Calculated properties

Crystal; Symmetry; Theory; Remark; Result
UAl3; Pm-3m; r²SCAN; not the ground state; "conventional cell volume 78.92 Å³; number of formula units Z 1"
monoclinic Bi₄SeS₃I₄; Pm, #6; PBEsol; -; "cell volume 365.4 Å³; number of formula units Z 1"